First-principles data

We ran r2SCAN+D3(BJ) on SrAs$_{2}$O$_{6}$ in P6$_{3}$/mcm, no. 193 and found that its unit cell volume is 221.9 Å³ and its number of atoms in the cell is 18.

We ran DFT-PBEsol on GaPt$_{2}$Sb in Pmn2$_{1}$, no. 31 and found that its conventional cell volume is 141.4 Å³ and its number of formula units Z is 2.

We ran PET-OMAD-S (machine-learned potential) on HfSi$_{2}$N$_{4}$ in Cc, no. 9 and found that its conventional cell volume is 296.8 Å³ and its number of atoms in the cell is 28.

We ran DFT-PBE on Li4AgF5 in R-3m and found that its unit cell volume (hexagonal axes, 30 atoms) is 288.0 Å³.

We ran DFT (r2SCAN) on Zn$_{2}$Mg$_{3}$ in P4$_{2}$/mnm, no. 136 and found that its unit cell volume (20 atoms) is 373.6 Å³.

We ran DFT (r2SCAN) on Fr2PaF6 in P-3m1 and found that its unit cell volume is 200.3 Å³, its number of formula units Z is 1 and its volume per atom is 22.26 Å³.

When LiMn3O4 in Cmmm is calculated with r2SCAN+U, the cell volume V is 162.4 Å³, the number of atoms in the cell is 16 and the volume per atom is 10.15 Å³.

When Sc2PtIn8 in P4/mmm is calculated with DFT (r2SCAN), the unit cell volume is 247.3 Å³ and the number of formula units Z is 1.

When Sc2NiP in Amm2 is calculated with r2SCAN+rVV10, the unit cell volume (8 atoms) is 132.5 Å³ and the volume per atom is 16.56 Å³.

When MoWTe$_{4}$ in P$\bar{6}$m2, no. 187 is calculated with PET-OMat-S+D3(BJ) (machine-learned potential), the unit cell volume is 146.0 Å³ and the number of formula units Z is 1.

We ran MACE-MPA-0 (machine-learned potential) on AlGaLu$_{2}$O$_{6}$ in R3, no. 146 and found that its unit-cell volume (hexagonal axes, 30 atoms) is 330.4 Å³.

We ran r2SCANh on SnAg$_{8}$As$_{7}$Se$_{16}$ in P$\bar{1}$, no. 2 and found that its volume of the unit cell (Z = 1) is 726.1 Å³.

We ran DFT-PBE on Al$_{3}$As$_{2}$Sb in Imm2, no. 44 and found that its unit cell volume (Z = 2) is 307.4 Å³.

When Ga$_{2}$NAs in P$\bar{4}$m2, no. 115 is calculated with DFT-PBEsol, the unit cell volume (4 atoms) is 65.51 Å³.

When Zn$_{4}$CdS$_{2}$Se$_{3}$ in Imm2, no. 44 is calculated with r2SCAN0, the unit-cell volume (20 atoms) is 449.4 Å³ and the volume per atom is 22.47 Å³.

When Co3Ni3Cu in Cm is calculated with DFT (r2SCAN), the volume of the conventional unit cell is 150.2 Å³, the number of atoms in the cell is 14 and the volume per atom is 10.73 Å³.

We ran r2SCAN+SOC on WN$_{2}$ in R$\bar{3}$m, no. 166 and found that its unit-cell volume (hexagonal axes) is 87.91 Å³ and its number of formula units Z is 3.

We ran PET-OMAD-S (machine-learned potential) on Zn$_{2}$CuY$_{3}$ in P$\bar{3}$m1, no. 164 and found that its cell volume is 127.7 Å³ and its number of formula units Z is 1.

When Na$_{2}$H$_{3}$ in R$\bar{3}$c, no. 167 is calculated with PET-MAD-S 1.6 (machine-learned potential), the unit cell volume (hexagonal axes) is 390.3 Å³ and the number of atoms in the cell is 30.

We ran DFT (LDA) on orthorhombic CrVO4 in Cmcm and found that its cell volume (Z = 4) is 263.0 Å³.

We ran DFT (r2SCAN) on Rb2NbSbO6 in Fm-3m and found that its unit cell volume is 522.4 Å³ and its number of atoms in the cell is 40.

When Ba3SrSb4O14 in Amm2 is calculated with DFT-PBEsol, the cell volume (44 atoms) is 647.6 Å³.

When CdPbSrO$_{2}$ICl in Cm, no. 8 is calculated with DFT (r2SCAN), the volume of the unit cell (Z = 2) is 343.4 Å³ and the volume per atom is 24.53 Å³.

We ran DFT (r2SCAN) on Ni$_{2}$BaGe in Pmmn, no. 59 and found that its unit cell volume (Z = 2) is 163.8 Å³.

When Ga$_{4}$CoPtSc$_{2}$ in Amm2, no. 38 is calculated with SG4, the volume of the conventional unit cell is 254.5 Å³ and the number of formula units Z is 2.

When Al$_{4}$CdMgO$_{8}$ in F$\bar{4}$3m, no. 216 is calculated with MACE-MPA-0 (machine-learned potential), the cell volume is 576.3 Å³ and the number of formula units Z is 4.

When SmK$_{3}$Sb$_{2}$O$_{6}$ in P$\bar{3}$m1, no. 164 is calculated with r2SCANh, the volume of the conventional unit cell is 229.7 Å³ and the number of formula units Z is 1.

We ran BEEF-vdW on CdAg$_{8}$ in I4/mmm, no. 139 and found that its cell volume V is 340.5 Å³, its number of atoms in the cell is 18 and its volume per atom is 18.92 Å³.

When hexagonal ReB$_{2}$ is calculated with PET-MAD-S 1.6 (machine-learned potential), the unit cell volume (Z = 2) is 54.62 Å³.

When Ge$_{4}$PbC$_{3}$ in P3m1, no. 156 is calculated with DFT (LDA), the unit cell volume is 123.0 Å³ and the number of formula units Z is 1.

When ZnCaSi in Pnma, no. 62 is calculated with LAK, the unit cell volume (Z = 4) is 240.4 Å³ and the volume per atom is 20.03 Å³.

When Ni$_{4}$Pt$_{2}$Fe in C2/m, no. 12 is calculated with PET-OMat-S (machine-learned potential), the cell volume V (14 atoms) is 172.0 Å³ and the volume per atom is 12.28 Å³.